crystal	space group	case	theory	result
monoclinic wolframite-type copper tungstate	P2/c, no. 13	calculated at 300 K	r²SCAN	lattice contribution to the thermal conductivity parallel to a 7.0 W/(m K); κL along b 6.8 W/(m K); phonon thermal conductivity parallel to c 7.5 W/(m K)
half-Heusler IrTiSb	-	calculated at 600 K	r²SCAN	phononic part of the thermal conductivity 10 W/(m K); lattice thermal conductivity without isotope scattering 11 W/(m K); κph with boundary scattering for 100 nm grains 6.3 W/(m K); phonon thermal diffusivity 4.9 mm²/s; isochoric heat capacity per unit volume 2.11 MJ/(m³ K); heat-capacity-weighted relative anharmonic linewidth (% of phonon frequency) 0.97